Within r²SCAN, CuNd4Te3 (Cmmm) is found to have a unit cell volume of 494.1 Å³ and a number of formula units Z of 2.
Co3SbTe2 (Cmcm) was studied in r²SCAN, where its unit cell volume (Z = 4) equals 442.3 Å³.
Sr2LiGe3 (Pnnm) was studied in r²SCAN, where its unit cell volume (24 atoms) equals 607.4 Å³ and its volume per atom equals 25.31 Å³.
Within r2SCAN+rVV10, orthorhombic germanium monosulfide (Pnma) is found to have a unit cell volume of 168.6 Å³ and a number of atoms in the cell of 8.
Magnéli phase tetratitanium heptoxide was studied in PBEsol, where its unit cell volume equals 228.4 Å³ and its number of formula units Z equals 2.
Zn2Ti3Ge (P4/mmm) was studied in r²SCAN, where its unit cell volume equals 92.18 Å³ and its number of atoms in the cell equals 6.
SnSi3O8 (R3m) was studied in PBEsol+U, where its unit cell volume (hexagonal axes) equals 717.1 Å³ and its number of formula units Z equals 3.
silica (SiO2) (P-3m1) was studied in r2SCAN+rVV10, where its unit cell volume equals 28.04 Å³ and its number of formula units Z equals 1.
Ti2CBi2 (P-3m1) was studied in r2SCAN+rVV10, where its unit cell volume (5 atoms) equals 98.70 Å³.
Within optB88-vdW, NbNO (I41md) is found to have a unit cell volume of 161.2 Å³, a number of atoms in the cell of 12 and a volume per atom of 13.43 Å³.
cubic SrF2 (Fm-3m) was studied in r2SCANh, where its unit cell volume (12 atoms) equals 193.2 Å³ and its volume per atom equals 16.10 Å³.
Within MACE-MPA-0 (machine-learned potential), NiAl2 (Fm-3m) is found to have a unit cell volume (Z = 4) of 182.4 Å³.
MgCd2O3 (Cc) was studied in r²SCAN, where its unit cell volume equals 350.6 Å³, its number of atoms in the cell equals 24 and its volume per atom equals 14.61 Å³.
B2 AlIr (Pm-3m) was studied in PBEsol, where its unit cell volume (Z = 1) equals 26.81 Å³ and its volume per atom equals 13.41 Å³.
Within PBEsol, gallane (GaH3) (Fd-3m) is found to have a unit cell volume of 779.6 Å³ and a number of atoms in the cell of 64.
Eu2H3I (P-3m1) was studied in PBEsol, where its unit cell volume (Z = 1) equals 102.8 Å³ and its volume per atom equals 17.14 Å³.
Within LDA, SnLa2CaO6 (R3) is found to have a unit cell volume (hexagonal axes) of 418.6 Å³ and a number of atoms in the cell of 30.
Within PBEsol, HgCd2MgS4 (Pm) is found to have a unit cell volume of 194.4 Å³ and a number of formula units Z of 1.
ScHfTaO6 (P42nm) was studied in r²SCAN, where its unit cell volume (18 atoms) equals 217.4 Å³.
Within r2SCAN+rVV10, OsLaSi (P4/nmm) is found to have a unit cell volume (Z = 2) of 128.5 Å³.
MnPb2F6 (Imm2) was studied in r2SCAN+U, where its unit cell volume equals 272.0 Å³, its number of formula units Z equals 2 and its volume per atom equals 15.11 Å³.
Within PET-MAD-S 1.6 (machine-learned potential), SrAu6Si (R-3m) is found to have a unit cell volume (hexagonal axes) of 521.0 Å³ and a number of formula units Z of 3.
Cu3Ca6N5 (P42mc) was studied in r²SCAN, where its unit cell volume (28 atoms) equals 462.0 Å³.
Within r²SCAN, Co6WTa (P4/mmm) is found to have a unit cell volume (Z = 1) of 91.68 Å³.